Mobile holes (h⁺) in ordered ZnSe0.75S0.25 (P-43m) was studied in HSE06+SOC, where its highest power factor over relaxation time (with a coefficient of at least 100 microvolt per K, 300 K) equals 7.1 ×10¹⁰ W/(m K² s) and its highest power factor over relaxation time (with a coefficient of at least 100 microvolt per K, 600 K) equals 27 ×10¹⁰ W/(m K² s). Within r²SCAN+rVV10, glassy SiAlOxNy (Si:Al = 89:11, O:N = 34:66) (remark: a learned potential made the glass) is found to have a density of 2.844 g/cm³, a Young's modulus of 182.089 GPa, a mean coordination of the cations of 3.996, a mean bond length of 1.726 Å and a formation energy of -1.627 eV/atom. Fr2AgInCl6 (Fm-3m) was studied in DFT-r2SCAN (remark: doubtful), where its hole mass (harmonic mean over directions) equals 0.738 m_e. Within DFT-r2SCAN, Li3TbHo2Se6 (C2/m) is found to have a nearest neighbours (Li–Se) of 2.82 Å, a nearest neighbours (Ho–Se) of 2.84 Å and a nearest neighbours (Tb–Se) of 2.86 Å. Sc3Ge2SbTe8 (Cm) was studied in DFT-HSE06, where its calculated band gap equals 1.2 eV. Pd2AuGa (P4/mmm) was studied in DFT-r2SCAN, where its bulk modulus equals 165 GPa. Within DFT-r2SCAN, YbF2 (P42/mnm) is found to have a net spin moment (with spin-orbit coupling) of 0.06 μB per formula unit. Within DFT-r2SCAN, Ca2BN2F (Pnma) (calculated at 600 K) is found to have a frequency below which heat is carried (50%) of 84 cm-1 and a frequency below which heat is carried (90%) of 199 cm-1. ordered Ta0.5Nb0.5 (P2_1/m) was studied in DFT-r2SCAN, where its unscreened plasma energy of free electrons equals 7.50 eV, its least unscreened plasma energy over polarisations equals 7.03 eV, its lowest plasmon equals 10.01 eV, its plasmonic quality −ε1/ε2 at 633 nm equals 0.27, its sunlight absorbed by an opaque piece equals 31 % and its daylight through a 10 nm film equals 32 %. Within DFT-r2SCAN, K2CdSiTe4 (I-42m) (I-42m chemical order, 33% hetero-pairs) is found to have a formation energy of -0.7 eV/atom. A magnesium substitutional on boron neighboring a carbon substitutional on nitrogen (MgB–CN) in zinc-blende BN was studied in PBE0, where its transition level above valence band (+1/0) equals 0.40 eV, its transition level above valence band (0/-1) equals 1.99 eV and its transition level above valence band (-1/-2) equals 4.47 eV. CuNbO3(110) deposited on hexagonal CdS(10-10) was studied in r²SCAN+rVV10, where its work of separation equals 0.65 J/m², its shortest distance across equals 2.29 Å and its interface dipole equals -0.18 eV. Within HSE12, MnNi3Ga2 (P-3m1) (remark: doubtful) is found to have a lowest optical phonon at the zone centre (negative if imaginary) of 100.5 cm⁻¹. Ba4PuO5 (I4) was studied in DFT-r2SCAN, where its net magnetic moment equals 0.0 μB/atom. Nb3B2 (P4/mbm) was studied in DFT-r2SCAN (remark: without LO-TO splitting), where its highest zone-center phonon frequency equals 648 cm-1. A phosphorus substitutional on oxygen (PO) (site 2 of 2) in six-layer hexagonal BaRuO3 (sublattice concentration 1/18) was studied in SevenNet-0 (machine-learned potential), where its substitution energy equals 3.9 eV. A magnesium substitutional on aluminum (MgAl) in ordered In1.5Al0.5O3 (R-3) (3b position, fractional coordinates 0, 0, 0.5) was studied in r²SCAN with HSE06 band edges (remark: further charges may be stable), where its unpaired electrons (charge 0) equals 1 and its unpaired electrons (charge -1) equals 0.00. Ti6TaSiC4 (P-6m2) was studied in PET-MAD-S 1.6 (machine-learned potential), where its lowest optical phonon at the zone centre (negative if imaginary) equals 40.48 cm⁻¹. Within DFT-r2SCAN, RhSn4 (Ccce) is found to have a mean Bader basin volume (Rh) of 20.1 Å³ and a mean Bader basin volume (Sn) of 24.0 Å³. a Mg3Sb2(10-11)/SnSe(100) [Pnma] stack was studied in r²SCAN+rVV10 with HSE06 band edges, where its valence offset (film less substrate) equals 0.891 eV and its conduction offset (film less substrate) equals 0.426 eV. Ti6BSe2 (P-62m) was studied in DFT-r2SCAN, where its colour CIELAB (L*) equals 80, its colour CIELAB (a*) equals -2, its colour CIELAB (b*) equals 8 and its colour CIELAB (C*) equals 9. Within DFT-HSE06, ordered Mg0.5Zn0.375Cd0.125Se (C2) (under uniaxial strain of +4.5% in the [001] direction, other dimensions fixed) is found to have a calculated band gap of 2.6 eV. The (100) face of Heusler Fe2TiGa (TiGa-terminated, with 2 Fe beneath and, on the other side, terminated by 2 Fe, with TiGa beneath) was studied in DFT-r2SCAN, where its mean surface energy equals 1.93 J/m² and its mean tensile surface stress averaged over directions equals 2.7 N/m. Within DD-RSH-CAM, a molybdenum substitutional on titanium (MoTi) in anatase (TiO2) (remark: further charges may be stable) is found to have a zero phonon line (hole capture at charge +1) of 3.04 eV, a relaxation energy (hole capture at charge +1) of 1.03 eV, a mean phonon energy (hole capture at charge +1) of 88 meV, a lower bound on the Huang Rhys factor (hole capture at charge +1) of 11.7, a classical barrier to nonradiative capture (hole capture at charge +1) of 0.98 eV and an emission peak if radiative (hole capture at charge +1) of 2.01 eV.